Task: estimate the DFT-r2SCAN result for YAgPd₆O₈ (Pm3̄).
Answer: colour parameter L* 66, a* 6, b* value 1 and CIE 1976 a,b chroma 6

Task: estimate the DFT-r2SCAN result for MnFeAl₂ (Pmmm).
Answer: colour parameter L* 75, a* 1, b* value -1 and CIE 1976 a,b chroma 2

Q: What does DFT-r2SCAN give for Nb4Ru4Ir5 (I4/m)?
A: The colour parameter L* is 83, the a* is -1, the b* value is 0.00 and the CIE 1976 a,b chroma is 1.

Q: What does DFT-r2SCAN give for Ca₈AlSn₂ (Immm)?
A: The colour parameter L* is 77, the a* is 1, the b* value is -1 and the CIE 1976 a,b chroma is 1.

Q: What does DFT-r2SCAN give for MgFe4Rh5 (P4/mmm)?
A: The colour parameter L* is 81, the a* is 0.00, the b* value is -1 and the CIE 1976 a,b chroma is 1.

Task: estimate the r²SCAN+rVV10 result for BaAuF (Cmcm).
Answer: colour parameter L* 64, a* -1, b* value -8 and CIE 1976 a,b chroma 8

Q: What does DFT-r2SCAN give for Zr₅Ga₂Sn₂ (Cmce)?
A: The colour parameter L* is 73, the a* is 1, the b* value is 2 and the CIE 1976 a,b chroma is 2.

Task: estimate the DFT-r2SCAN result for Y₃GaN₂ (P6₃/mmc).
Answer: colour parameter L* 70, a* 5, b* value 12 and CIE 1976 a,b chroma 13

Task: estimate the DFT-r2SCAN result for Mg₅Pt₄Cu (P4/mmm).
Answer: colour parameter L* 86, a* 0.00, b* value 4 and CIE 1976 a,b chroma 4

Q: What does DFT-r2SCAN give for MgHfAuZn (F4̄3m)?
A: The colour parameter L* is 74, the a* is 7, the b* value is 6 and the CIE 1976 a,b chroma is 9.

Q: What does DFT-r2SCAN give for Y₃Pd₂Cu₄ (C2/m)?
A: The colour parameter L* is 75, the a* is 4, the b* value is 0.00 and the CIE 1976 a,b chroma is 4.

Q: What does DFT-r2SCAN give for MgPd₈Sb₂ (Immm)?
A: The colour parameter L* is 82, the a* is 0.00, the b* value is 5 and the CIE 1976 a,b chroma is 5.